Within r2SCAN+rVV10, Sn6PTe3Se2 [C2/m] is found to have an optical dielectric constant (real part, 633 nm) of -13 and an imaginary part of the dielectric function at 633 nm of 53.
Within DFT-r2SCAN, tetragonal intermetallic La2CuZn3Ga4 [P-4m2, #115] is found to have an optical dielectric constant (real part, 633 nm) of -1.6 and an imaginary part of the dielectric function at 633 nm of 22.
tetragonal intermetallic CaMg2Rh2 [P4/mbm, #127] was studied in DFT-r2SCAN, where its optical dielectric constant (real part, 633 nm) equals -4.4 and its imaginary part of the dielectric function at 633 nm equals 13.
Within DFT-r2SCAN, CaRu2Ga3 [P6/mmm] is found to have an optical dielectric constant (real part, 633 nm) of 1.7 and an imaginary part of the dielectric function at 633 nm of 11.
Within DFT-r2SCAN, CaCu2Si [R3m] is found to have an optical dielectric constant (real part, 633 nm) of -4.5 and an imaginary part of the dielectric function at 633 nm of 9.8.
Within DFT-r2SCAN, hexagonal intermetallic NbNiAu [P-6m2, #187] is found to have an optical dielectric constant (real part, 633 nm) of 14 and an imaginary part of the dielectric function at 633 nm of 34.
Within DFT-r2SCAN, Sc6Sn2B [Fm-3m] is found to have an optical dielectric constant (real part, 633 nm) of 6.6 and an imaginary part of the dielectric function at 633 nm of 19.
Within DFT-r2SCAN, orthorhombic intermetallic SrMgGaAl2 [Imm2, #44] is found to have an optical dielectric constant (real part, 633 nm) of 2.1 and an imaginary part of the dielectric function at 633 nm of 29.